Computed values

| compound | symmetry | case | expt. | theory | calculated band gap Eg [eV] |
|---|---|---|---|---|---|
| Tl₂PuF₆ | P4₂/mnm | - | - | HSE06 hybrid DFT | 3.31 |
| Cs2AuH5 | I4mm | - | - | HSE06 hybrid DFT | 2.28 |
| Y3Mg3RhPd2 | P-62m | - | - | r2SCAN meta-GGA | 0.00 |
| Hf₂Sn₃S₂Se₈ | P3m1 | (0001) biaxial strain, ε∥ = +4.5%, ε⊥ = 0 | - | r²SCAN+D3(BJ) | 0.86 |
| Co7Pd | Fm-3m | - | - | r2SCAN meta-GGA | 0.00 |
| YNiSb | F4̄3m | r²SCAN-relaxed geometry | - | r²SCAN with spin-orbit coupling | 0.36 |
| K₃NaTl₂Br₆ | C2/m | - | - | HSE06 hybrid DFT | 4.36 |
| CrRuO₄ | I4₁md | - | - | r²SCANh | 0.58 |
| CdMn₂SnO₆ | R3 | - | - | r2SCAN meta-GGA | 0.51 |
| MgHgZnCdTe₄ | Cm | - | - | HSEsol | 1.27 |
| HgSTe (Te content 76.2%) | P3₂21 | random solid solution | - | HSE06 hybrid DFT | 1.21 |
| Ca₂LaRhPt₂Pb₃ | Amm2 | - | - | r2SCAN meta-GGA | 0.00 |
| C₅H₈O₄ | C2/c | - | - | HSE06 hybrid DFT | 6.82 |
| Fe2(OH)3Cl | P21/c | - | - | HSE06 hybrid DFT | 3.35 |
| Se2S | C2 | - | - | HSE06 with spin-orbit coupling | 2.32 |
| AgGaP₂SeS₅ | P1 | - | - | DFT-LDA | 0.84 |
| C₉H₁₅N₅O₃ | P1̄ | - | - | HSE06 hybrid DFT | 3.04 |
| Hf2NbCo | P4/mmm | - | - | r2SCAN meta-GGA | 0.00 |
| LiAc3Cr2O9 | C2 | - | - | HSE06 hybrid DFT | 2.60 |
| Hf₄Fe₄Cu₂Rh₂AlIn₃ | Fmm2 | (001) biaxial strain, ε∥ = +1%, ε⊥ = 0 | - | r2SCAN meta-GGA | 0.00 |
| Cu₄MnTe₃Se | Cm | - | - | AM05 | 0.00 |
| LiNa₂SbSeS₃ | Cm | - | - | evGW@r²SCAN | 3.99 |
| CaGe(PO₄)₂ | C2/c | - | - | GW (G0W0 from r²SCAN) | 7.94 |
| pseudowollastonite-type SrSiO₃ | - | - | - | optB88-vdW | 4.64 |
| SrYGa₃O₇ | Cmm2 | - | - | HSE06 hybrid DFT | 4.99 |
| Mg₂Ge₂PSb₃ | C2 | - | - | HSE06 hybrid DFT | 1.20 |
| MoRu4Ga3 | I4/mmm | - | - | r2SCAN meta-GGA | 0.00 |
| Tl2SiF6 | P63mc | - | - | HSE06 hybrid DFT | 6.01 |
| UFeGa | P6̄2m | - | - | r2SCAN meta-GGA | 0.00 |
| Th2Au | I4/mcm | - | band gap = 0 eV (a metal, no gap) | r²SCAN+rVV10 | 0.00 |
| ScTiB₄ | P6/mmm | - | - | r2SCAN meta-GGA | 0.00 |
| Cu2CdTe3O8Cl2 | P2/c | - | - | r²SCAN+rVV10 | 1.67 |